First-principles data

Compound & Space group & Functional & Result \\
\hline
ordered BaZr0.5Ti0.5O3 & P4/mmm, no. 123 & RPBE & cell volume 144.2 Å³; number of atoms in the cell 10 \\
Mn4NiAl5 & P4/mmm, no. 123 & PET-OMat-S (machine-learned potential) & cell volume 130.1 Å³; number of atoms in the cell 10; volume per atom 13.01 Å³ \\
Mn4AlSnGe & I4/mmm & r2SCAN meta-GGA & cell volume 437.9 Å³; number of atoms in the cell 28 \\
Ga2TeSe & P-6m2, no. 187 & SCAN+rVV10 & cell volume 443.2 Å³; number of formula units Z 4 \\
YbIrIn5 & P4/mmm & DFT (PBEsol) & cell volume 156.1 Å³; number of formula units Z 1 \\
β-Lu2Si2O7 & - & MACE-MPA-0 (machine-learned potential) & cell volume (22 atoms) 280.1 Å³; volume per atom 12.73 Å³ \\
ZnPS3 & R-3, no. 148 & rVV10 & cell volume (hexagonal axes, 30 atoms) 609.4 Å³; volume per atom 20.31 Å³ \\
HfZrSn2Se4Te4 & C2/m, no. 12 & rVV10 & cell volume 699.6 Å³; number of formula units Z 2; volume per atom 29.15 Å³ \\
PtCuAl4 & I422, no. 97 & MACE-MPA-0 (machine-learned potential) & cell volume 187.3 Å³; number of formula units Z 2 \\
PbFe2TiO6 & R3, no. 146 & PET-OMat-S (machine-learned potential) & cell volume (hexagonal axes, 30 atoms) 358.3 Å³ \\
SrAgP & P63/mmc, no. 194 & r2SCAN+rVV10 & cell volume 137.7 Å³; number of atoms in the cell 6; volume per atom 22.95 Å³ \\
La3FeGa3Ge2 & P-62m, no. 189 & r2SCAN+rVV10 & cell volume (9 atoms) 195.1 Å³ \\
Mg2PbH6 & P-31m, no. 162 & PET-MAD-S 1.6 (machine-learned potential) & cell volume 113.2 Å³; number of atoms in the cell 9; volume per atom 12.57 Å³ \\
V9Ir3Si4 & P-4m2, no. 115 & r2SCAN meta-GGA & cell volume (Z = 1) 206.4 Å³; volume per atom 12.90 Å³ \\
SrPdTe & I41md & DFT (PBEsol) & cell volume 315.5 Å³; number of formula units Z 4; volume per atom 26.29 Å³ \\
gamma′-Ni3Al & Pm-3m & HSE06 hybrid DFT & cell volume 44.46 Å³; number of atoms in the cell 4; volume per atom 11.12 Å³ \\